DFT results

[r2SCAN] Sn3CoBa (No. 107): volume of the unit cell = 254.4 Å³, number of atoms in the cell = 10